First-principles data

Compound	Space group	Case	Method	Average isomer shift relative to Ir metal [mm/s]
La8Ru2Ir3	C2/m	193Ir Mössbauer spectrum	r2SCAN	3.50
Fr2Na2IrO4	C2/m	193Ir Mössbauer spectrum	r2SCAN	1.72
Ir3Si5	P21/c	193Ir Mössbauer spectrum	r2SCAN	0.44
Ti5MnIr6	Immm	193Ir Mössbauer spectrum	r2SCAN	1.15